Computed values

1. AlPt7Ca2Si3 (I-4m2): r²SCAN R at λ = 450 nm 55 %, R at λ = 550 nm 59 %, R at λ = 633 nm 58 %, R at λ = 650 nm 58 %
2. Au2RuLa8 (C2/m): r²SCAN 400–700 nm absorption cross section per volume of a sphere in water in the small-particle limit 19 μm²/μm³, 700–1350 nm absorption cross section per volume of a sphere in water in the small-particle limit 4.3 μm²/μm³
3. AuZnAg2Cl6 (P1): HSE max. abs. magnetic moment per Au atom (within atomic spheres) 0.46 μ_B, max. abs. magnetic moment per Cl atom (within atomic spheres) 0.13 μ_B
4. Y5Ga2B8 (P4/mbm): r²SCAN 2p orbital population per B atom (occupied states) 2.4, B 2p-band center vs. E_F (occupied states) -4.66 eV
5. Zr4HfMg (P2_1/m): r²SCAN calculated band gap E_g 0.00 eV
6. Ca2Bi2O2S3 (C2/m): r2SCAN shifted to the HSE06 gap with spin–orbit coupling calculated onset–gap separation (E_onset − E_gap) 0.01 eV, direct absorption edge (α = 10 μm⁻¹) 2.43 eV, direct absorption coefficient at 589 nm 5.4 per μm, η_max of an ideal 0.5 μm thick solar cell (direct transitions only) 25.6 %
7. Bi3AgNi4Ca2 (P-4m2): GGA-PBEsol softest optical mode frequency at q = 0 (negative if unstable) -43.82 cm^-1
8. TaTlS3 (Pnma), vanadium-on-Ta substitution: r2SCAN with HSE06 band edges (remark: further charges may be stable) zero-phonon transition energy for electron capture by the q = 0 defect 0.58 eV, Franck-Condon shift d_FC for capture of an electron by a center of charge 0 0.37 eV, average phonon energy ⟨ħω⟩ for electron trapping at a defect of charge 0 32 meV, Huang–Rhys factor S (lower bound, electron capture, q = 0) 11.6, classical CC-diagram barrier to nonradiative electron trapping by a defect of charge 0 0.03 eV
9. Ca2In4SO7 (R3m): SevenNet-0+D3(BJ) (machine-learned potential) K_0 99 GPa
10. La2SiAt2 (P-3m1): r2SCAN+rVV10 hole effective mass in the ab plane 0.78 m_e, hole effective mass along [001] 10 m_e
11. NpNa2Cs2Te4 (C2/m): r2SCAN+rVV10 E_form -1.21 eV/atom
12. NbTaN2 (Imm2), (001) biaxial strain, ε_∥ = +2.4%, ε_⊥ = 0: r²SCAN calculated band gap E_g 0.00 eV
13. ZnBa2As2 (Ibam): r2SCAN+rVV10 vibrational Helmholtz free energy at 50 K 20 meV/atom, vibrational Helmholtz free energy at 100 K 13 meV/atom, vibrational Helmholtz free energy at 200 K -14 meV/atom, vibrational Helmholtz free energy at 298 K -53 meV/atom, vibrational Helmholtz free energy at 600 K -218 meV/atom, vibrational Helmholtz free energy at 1000 K -495 meV/atom
14. B2 AlNi, Zn-on-Al substitution, x_Zn = 25%: TPSS density of states N(E) averaged over approximately E_F ± 0.4 eV 0.492 states/eV per atom
15. NiTm2BaO5 (Immm): HSE (remark: 4f levels left out) calculated band gap E_g 3.69 eV
16. TiCu2Rb2S4 (P4_2/mcm): r2SCAN shifted to the HSE06 gap ordinary refractive index at 589 nm 2.50, index of refraction along c at a wavelength of 589 nm 2.24
17. YCaTe2 (P6_3/mmc): r2SCAN+rVV10 G 31 GPa, modulus of elasticity 78 GPa
18. C8H14N4S (P-1): r2SCAN+rVV10 hole mass 15° off the a-axis 2.7 m_e, effective mass of holes at 2° to the b-axis 14 m_e
19. Ni2Ti3Hf (Cmcm): r²SCAN magnetic moment per atom 0.09 μB/atom
20. GaTiGe (Cmcm): r²SCAN E_form -0.45 eV/atom
21. Tl2MnGaO6 (P1): r²SCAN mean atoms-in-molecules (AIM) basin volume for Tl 15.5 Å^3, mean atoms-in-molecules (AIM) basin volume for Mn 7.9 Å^3, mean atoms-in-molecules (AIM) basin volume for Ga 7.0 Å^3, mean atoms-in-molecules (AIM) basin volume for O 11.6 Å^3
22. Cr2CeNa3Se6 (C2/m): r²SCAN E_form -1.34 eV/atom
23. CrYLaN4 (P2_1/m): r2SCAN with spin–orbit coupling intrinsic Seebeck coefficient at 900 K -131 μV K⁻¹
24. Al3GaAg4La2 (P-4m2): r²SCAN principal component of the electric field gradient at the lanthanum site 5.43 ×10²¹ V/m², EFG asymmetry (La) 0.29, La NQCC (absolute value) 27.1 MHz, highest La NQR frequency 5.75 MHz, principal component of the electric field gradient at the gallium site -3.78 ×10²¹ V/m², EFG asymmetry (Ga) 0.00